First-principles data

- Mn$_{2}$FePd$_{3}$Ni$_{3}$ [R32]: hybrid DFT (HSE06) (remark: not the ground state) magnetic moment 15.28 μB per formula unit
- Sc6SeS4 [C2/m]: DFT (PBEsol) magnetic moment 0.00 μB per formula unit
- Co$_{5}$Mo$_{3}$ [P4/mmm]: DFT (r2SCAN) (remark: not the ground state) magnetic moment 6.87 μB per formula unit
- Nb6V4O11 [P-3m1]: r²SCAN+U magnetic moment 0.00 μB per formula unit
- TlCuTe [P2$_{1}$/m]: r²SCAN+rVV10 magnetic moment 0.00 μB per formula unit
- orthorhombic iron diselenide: DFT (PBE) magnetic moment 0.00 μB per formula unit
- Sc$_{2}$Rh$_{3}$In [P$\bar{3}$m1]: DFT (r2SCAN) magnetic moment 0.00 μB per formula unit
- aluminium phosphide [P6$_{3}$]: DFT (r2SCAN) magnetic moment 0.00 μB per formula unit
- SrTeO3 [P1]: BEEF-vdW magnetic moment 0.00 μB per formula unit
- CuU$_{3}$O$_{10}$ [P$\bar{1}$]: DFT (r2SCAN) magnetic moment 0.00 μB per formula unit
- Y4Se5S [Pmc21]: DFT (r2SCAN) magnetic moment 0.00 μB per formula unit
- CrIr$_{5}$ [Cmmm]: hybrid DFT (HSE06) magnetic moment 1.16 μB per formula unit
- K2NiF4-type Sr$_{2}$FeO$_{4}$: DFT (r2SCAN) (remark: the magnetic order is undecided) magnetic moment 3.83 μB per formula unit
- CaMg$_{30}$NiO$_{32}$ [P4/mmm]: r²SCAN+U magnetic moment 2.00 μB per formula unit
- CdNiO$_{3}$ [R$\bar{3}$]: r²SCAN+U magnetic moment 0.00 μB per formula unit
- MgZn$_{5}$Y$_{4}$Mn$_{2}$ [I4mm]: hybrid DFT (HSE06) (remark: another spin order may be lower) magnetic moment 7.95 μB per formula unit
- Sc$_{4}$SbS$_{3}$ [Cmmm]: DFT (r2SCAN) magnetic moment 0.00 μB per formula unit
- B2 ZrCo [Pm-3m]: DFT (r2SCAN) magnetic moment 0.99 μB per formula unit
- Y$_{2}$SnTe$_{4}$ [P4/mmm]: r²SCAN+rVV10 magnetic moment 0.00 μB per formula unit
- Ba$_{3}$Al$_{4}$O$_{9}$ [P$\bar{1}$]: DFT (r2SCAN) magnetic moment 0.00 μB per formula unit
- wurtzite indium(III) phosphide [P6$_{3}$mc]: r²SCAN+rVV10 magnetic moment 0.00 μB per formula unit
- BaRhPbBi [Cmcm]: r²SCAN+rVV10 magnetic moment 0.00 μB per formula unit
- CoNi2Ga [P4/mmm]: hybrid DFT (HSE06) magnetic moment 2.84 μB per formula unit
- DyZnGa [P6$_{3}$/mmc]: DFT (r2SCAN) (remark: 4f moments left out) magnetic moment 0.00 μB per formula unit